Calculated properties

FeNi2Au in I4/mmm by DFT-r2SCAN => absorptive part of the interband relative permittivity at 3 eV 10, absorptive part of the interband relative permittivity at 5 eV 5.1
TiN(001) on Mo2C(111) (ζ-Fe2N structure) by r2SCAN+rVV10 => work of separation 2.86 J/m², work of adhesion (capped at twice the metal surface energy) 2.86 J/m², Young contact angle θ_Y 52.9 degrees, interfacial distance 1.72 Å
monoclinic Co7Sn8 in No. 10 by DFT-r2SCAN => net spin moment 0.42 μB/atom
tetragonal ordered In0.8Al0.2N in No. 119 by DFT-PBEsol => G_VRH 61.10 GPa, Hill-averaged Young's modulus 161.0 GPa, stiffness matrix element C11 249.7 GPa, stiffness matrix element C12 67.25 GPa, stiffness matrix element C13 124.8 GPa, stiffness matrix element C33 188.8 GPa
tetragonal YGe in No. 141 by DFT-r2SCAN => plasma frequency 2.83 eV, v_F,rms 3.23 ×10⁵ m/s, product of resistivity and mean free path 22.1 ×10⁻¹⁶ Ω m², ω_p,min 2.31 eV, ω_p,max 3.06 eV, resistivity–mean free path product along the best axis 19.2 ×10⁻¹⁶ Ω m²
tetragonal Cu3Ag in No. 123 by DFT-r2SCAN => elastic constant C11 202 GPa, elastic constant C12 96.1 GPa, elastic constant C13 131 GPa, elastic constant C33 156 GPa, elastic constant C44 74.1 GPa, elastic constant C66 44.9 GPa
Ag(111) [Fm-3m] on top of Ti2GaC(0001) [P63/mmc] by r2SCAN+rVV10 => work of separation 3.28 J/m², shortest film–substrate distance 2.61 Å, work function difference (Ag minus Ti2GaC) -0.393 eV
Sr2Pd3Sb2 in C2/m by DFT-r2SCAN => DOS(E_F) 0.39 per eV per atom
monoclinic Mg3Hg3Se2S4 in No. 8, fixed Cd3Hg3Se2S4 cell by r2SCAN+SOC => calculated band-gap energy 1.15 eV
orthorhombic Sr6Bi3O in No. 36 by r2SCAN+rVV10 => calculated band-gap energy 0.00 eV
tetragonal BaPd2GaSn in No. 129 by DFT-r2SCAN => volume-normalized absorption cross section of a small nanosphere in water (400–700 nm) 34 μm²/μm³, volume-normalized absorption cross section of a small nanosphere in water (700–1350 nm) 5.4 μm²/μm³
W10Si3B3 in Fmm2 by DFT-r2SCAN => elastic constant C11 494 GPa, elastic constant C12 228 GPa, elastic constant C13 203 GPa, elastic constant C22 462 GPa, elastic constant C23 239 GPa, elastic constant C33 450 GPa